First-principles data

crystal & space group & theory & remark & result & lab value \\
\hline
VNi5 & Cmmm, no. 65 & PBEsol+DMFT & - & γel 19.302 mJ/(mol K²) & - \\
Ba5Nb4O15 & P-3m1 & r2SCAN, harmonic & - & first phonon band gap edge ratio from r2SCAN (upper/lower, 1 when there is no gap) 1.05; vibrational zero-point energy at the r²SCAN level 57.5 meV per atom; entropy of lattice vibrations at 298 K at the r2SCAN level 571 J/(mol K) & - \\
tetragonal spinel copper manganite (CuMn2O4) & - & r2SCAN & - & E_hull 28 meV per atom; energy of cohesion 4.81 eV/atom; density of states at the Fermi energy 0.47 per eV per atom; unrenormalized Sommerfeld coefficient γ0 7.77 mJ/(mol K²); calculated density 5.50 g cm⁻³ & CuMn2O4 (Fd-3m): density 5.01 g/cm³ \\
WCr & Pm-3m, no. 221 & r2SCAN & - & E_hull 144 meV per atom; energy of cohesion 5.58 eV/atom; density of states at the Fermi energy 0.47 per eV per atom; unrenormalized Sommerfeld coefficient γ0 2.20 mJ/(mol K²); calculated density 14.35 g cm⁻³; E_form (SOC) 0.150 eV/atom & - \\
IrSn2 & Cmce, no. 64 & r2SCAN & - & E_hull 26 meV per atom; energy of cohesion 4.82 eV/atom; density of states at the Fermi energy 0.28 per eV per atom; unrenormalized Sommerfeld coefficient γ0 1.98 mJ/(mol K²); calculated density 11.54 g cm⁻³; E_form (SOC) -0.253 eV/atom & - \\
BaSr2CaTe4 & P2/m, no. 10 & r2SCAN+rVV10 & - & vibrational contribution to the entropy at 50 K 64.0 J/(mol K); vibrational contribution to the entropy at 100 K 161.6 J/(mol K); vibrational contribution to the entropy at 200 K 287.2 J/(mol K); vibrational contribution to the entropy at 298 K 364.0 J/(mol K); vibrational contribution to the entropy at 600 K 502.4 J/(mol K); vibrational contribution to the entropy at 1000 K 604.0 J/(mol K) & - \\
Cu2Mo3Se4 & P-1, no. 2 & r2SCAN & - & E_hull 36 meV per atom; energy of cohesion 4.33 eV/atom; density of states at the Fermi energy 0.41 per eV per atom; unrenormalized Sommerfeld coefficient γ0 8.64 mJ/(mol K²); calculated density 6.87 g cm⁻³ & - \\
EuCo2Al9 & P6/mmm, no. 191 & r2SCAN & - & E_hull 0.0 meV per atom; energy of cohesion 4.07 eV/atom; density of states at the Fermi energy 0.16 per eV per atom; unrenormalized Sommerfeld coefficient γ0 4.6 mJ/(mol K²); calculated density 4.14 g cm⁻³ & - \\
chalcopyrite BeSnAs2 & I-42d & r2SCAN & - & Cv(50 K) 24.0 J/(mol K); Cv(100 K) 50.8 J/(mol K); Cv(200 K) 76.4 J/(mol K); Cv(298 K) 87.2 J/(mol K); Cv(600 K) 96.0 J/(mol K); Cv(1000 K) 98.4 J/(mol K) & - \\
a-Si26.7Sr8.6Al5.8O35.3N23.6 & - & r2SCAN+rVV10 & a learned potential made the glass & phonon contribution to the entropy at 300 K 1.78 k_B per atom; zero-point vibrational energy 95.9 meV per atom & - \\
Mg3RhCd2 & P4/mmm & PBEsol+DMFT & - & γel 3.996 mJ/(mol K²) & - \\
Li2FeF5 & C2/c, no. 15 & r2SCAN+U & - & Cv(50 K) 22.4 J/(mol K); Cv(100 K) 69.6 J/(mol K); Cv(200 K) 135.2 J/(mol K); Cv(298 K) 164.0 J/(mol K); Cv(600 K) 189.6 J/(mol K); Cv(1000 K) 196.0 J/(mol K) & - \\
iron-cobalt-boron-phosphorus metallic glass (64 at.% Fe, 18 at.% Co, 10 at.% B and 8 at.% P) & - & r2SCAN & a learned potential made the glass & phonon contribution to the entropy at 300 K 3.22 k_B per atom; zero-point vibrational energy 43.6 meV per atom & - \\
SrCuGa2Al & I-4m2, no. 119 & r2SCAN & - & E_hull 75 meV per atom; energy of cohesion 3.39 eV/atom; density of states at the Fermi energy 0.32 per eV per atom; unrenormalized Sommerfeld coefficient γ0 3.80 mJ/(mol K²); calculated density 5.35 g cm⁻³ & - \\
ZnMnSnO4 & P4122 & r2SCAN+U & - & vibrational contribution to the entropy at 50 K 8.4 J/(mol K); vibrational contribution to the entropy at 100 K 35.0 J/(mol K); vibrational contribution to the entropy at 200 K 93.1 J/(mol K); vibrational contribution to the entropy at 298 K 142.8 J/(mol K); vibrational contribution to the entropy at 600 K 249.9 J/(mol K); vibrational contribution to the entropy at 1000 K 336.0 J/(mol K) & - \\
face-centered cubic nickel (Ni) & - & r2SCAN & - & isobaric heat capacity at 300 K 24.2 J/(mol K); specific heat capacity at 300 K 0.412 J/(g K); electronic contribution to the heat capacity 0.9 J/(mol K) & heat capacity 26.2 J/(mol K) (293 K) \\
Cr3Fe2Si2 & R3m, no. 160 & r2SCAN & - & E_hull 134 meV per atom; energy of cohesion 4.23 eV/atom; density of states at the Fermi energy 0.61 per eV per atom; unrenormalized Sommerfeld coefficient γ0 10.08 mJ/(mol K²); calculated density 6.85 g cm⁻³ & - \\
K4UO2(PO4)2 & P42/nmc & r2SCAN & - & Cv(50 K) 100 J/(mol K); Cv(100 K) 189 J/(mol K); Cv(200 K) 270 J/(mol K); Cv(298 K) 316 J/(mol K); Cv(600 K) 382 J/(mol K); Cv(1000 K) 406 J/(mol K) & - \\
Fe5Co2Ni & F222, no. 22 & PBEsol+DMFT & - & γel 110.72 mJ/(mol K²) & - \\
lithium chromate(V) (Li3CrO4) & P212121, no. 19 & r2SCAN+U & - & vibrational contribution to the entropy at 50 K 5.6 J/(mol K); vibrational contribution to the entropy at 100 K 24.8 J/(mol K); vibrational contribution to the entropy at 200 K 77.6 J/(mol K); vibrational contribution to the entropy at 298 K 128.0 J/(mol K); vibrational contribution to the entropy at 600 K 243.2 J/(mol K); vibrational contribution to the entropy at 1000 K 339.2 J/(mol K) & - \\
CuAsO4 & I41md, no. 109 & PBEsol+DMFT & - & γel 4.740 mJ/(mol K²) & - \\
MoFe3Ni12 & P4/mmm & r2SCAN & - & E_hull 34 meV per atom; energy of cohesion 4.79 eV/atom; density of states at the Fermi energy 0.69 per eV per atom; unrenormalized Sommerfeld coefficient γ0 25.9 mJ/(mol K²); calculated density 9.09 g cm⁻³ & - \\
magnesium-copper-gold metallic glass (70 at.% Mg, 21 at.% Cu and 9 at.% Au) & - & r2SCAN & a learned potential made the glass & phonon contribution to the entropy at 300 K 4.05 k_B per atom; zero-point vibrational energy 32.5 meV per atom & - \\
Rh4Zn2SnGe & P4/mmm, no. 123 & r2SCAN & - & E_hull 37 meV per atom; energy of cohesion 4.50 eV/atom; density of states at the Fermi energy 0.30 per eV per atom; unrenormalized Sommerfeld coefficient γ0 5.60 mJ/(mol K²); calculated density 10.73 g cm⁻³; E_form (SOC) -0.517 eV/atom & - \\